DFT (r2SCAN) predicts that ScMnNi in Imma has a cell volume of 180.1 Å³ and a number of atoms in the cell of 12.

DFT (r2SCAN) predicts that Rh4Cu3NiAl4 in Amm2, no. 38 has a volume of the conventional unit cell (24 atoms) of 372.7 Å³ and a volume per atom of 15.53 Å³.

DFT (PBEsol) predicts that Zr2In2C in R-3m, no. 166 has a unit cell volume (hexagonal axes, 15 atoms) of 294.2 Å³ and a volume per atom of 19.61 Å³.

PET-OMAD-S (machine-learned potential) predicts that Ag2AlBSe4 in I-4, no. 82 has a unit-cell volume of 340.9 Å³, a number of formula units Z of 2 and a volume per atom of 21.30 Å³.

r²SCAN+rVV10 predicts that CsAuSnSe3 in C2/m, no. 12 has a cell volume of 797.3 Å³ and a number of atoms in the cell of 24.

optB86b-vdW gives hcp Lu a conventional cell volume (2 atoms) of 55.78 Å³.

DFT (r2SCAN) gives warwickite MgScO(BO3) a cell volume V (Z = 4) of 285.0 Å³.

MACE-MPA-0 (machine-learned potential) predicts that CoPtCu in P3m1, no. 156 has a unit cell volume of 39.74 Å³ and a number of formula units Z of 1.

DFT (PBEsol) predicts that CsRb2KS2 in P-4m2 has a volume of the unit cell of 227.9 Å³ and a number of atoms in the cell of 6.

r²SCAN+SOC gives CaLaGaSn in Amm2, no. 38 a conventional cell volume of 235.4 Å³, a number of atoms in the cell of 8 and a volume per atom of 29.42 Å³.

DFT (r2SCAN) predicts that BeWO4 in P2/c, no. 13 has a unit cell volume (12 atoms) of 125.9 Å³.

DFT (r2SCAN) predicts that BaIn2O4 in I41/amd has a volume of the conventional unit cell of 449.9 Å³, a number of formula units Z of 4 and a volume per atom of 16.07 Å³.

DFT (PBEsol) predicts that Nb3VMo2Si2 in Pmm2 has a volume of the unit cell of 119.7 Å³ and a number of formula units Z of 1.

PET-OMat-S (machine-learned potential) gives WMo in R-3m, no. 166 a cell volume V (hexagonal axes) of 383.6 Å³ and a number of atoms in the cell of 24.

DFT (PBE) gives ZrTa3Si4 in Pm, no. 6 a unit cell volume (Z = 1) of 127.6 Å³ and a volume per atom of 15.95 Å³.

PET-OMat-S (machine-learned potential) predicts that Pb4Cu2SeTe5 in P3m1, no. 156 has a unit-cell volume of 347.4 Å³ and a number of formula units Z of 1.

PET-OMAD-S (machine-learned potential) predicts that Lu2TaNbO8 in Immm, no. 71 has a unit-cell volume (24 atoms) of 310.3 Å³.

DFT (PBE) gives ZrTi in Pm-3m, no. 221 a volume of the conventional unit cell (2 atoms) of 39.96 Å³.

MACE-MPA-0+D3(BJ) (machine-learned potential) predicts that alpha-UO3 in P-3m1, no. 164 has a cell volume (Z = 1) of 52.38 Å³.

PET-MAD-S 1.6 (machine-learned potential) predicts that GaAl2NP2 in P3m1 has a volume of the unit cell of 101.4 Å³, a number of formula units Z of 1 and a volume per atom of 16.90 Å³.

hybrid DFT (HSE06) predicts that Sr2Ta2O7 in Cmcm, no. 63 has a unit cell volume (44 atoms) of 616.4 Å³ and a volume per atom of 14.01 Å³.

DFT (r2SCAN) gives Sc2BiSb in P4/mmm, no. 123 a unit cell volume of 105.1 Å³ and a number of atoms in the cell of 4.

DFT (r2SCAN) gives Pb3SeS2 in I4/mmm, no. 139 a volume of the conventional unit cell (12 atoms) of 331.4 Å³.

DFT (r2SCAN) gives CrMnFe4As2 in P4/nmm, no. 129 a unit cell volume of 221.6 Å³ and a number of formula units Z of 2.